In2Al5P6As (R3m), +1.5% biaxial strain in the (11-20) plane, other dimensions held | HSE06 hybrid DFT | calculated minimum direct band gap: 2.505 eV | energy difference ΔE with respect to the unstrained lattice: 5.951 meV per atom | average of the two in-plane principal stresses (tension taken as positive): 2.813 GPa
BaIn6Pb2 (P4/mmm) | r2SCAN meta-GGA | atomic volume: 30.4 Å3/atom
CdAgK2Br5 (Cmc21, No. 36) | r2SCAN+rVV10 | E(VB) − E(VB−1): 0.00 eV
hexagonal antiperovskite Ba3SbN (P63/mmc), Sb vacancy | a hydrogen-like model (on r2SCAN+rVV10's band mass) (remark: a hydrogen-like estimate) | HSE06 donor ionization energy: 0.01 eV
LiRhSe2 (P-3m1), at 4 GPa | SCAN+rVV10 | atomic volume: 16.7 Å3/atom
SnIr4Zr2Si (C2/m, No. 12), 2:2 superlattice | MGGAC | electronic DOS in a window of about ±0.4 eV centered on the Fermi energy: 0.509 states/eV per atom
InPt2Sr2 (C2/c, No. 15), neutral vacant In site (VIn), indium-rich environment | r2SCAN meta-GGA | defect formation energy without geometry optimisation: 2.44 eV | net magnetic moment change Δμ: 0.0 μ_B
WSi3 on amorphous HfO2 | r2SCAN meta-GGA (remark: a learned potential made the glass; this method failed a lab check: effective work function on HfO₂) | effective work function of the metal on the dielectric: 3.886 eV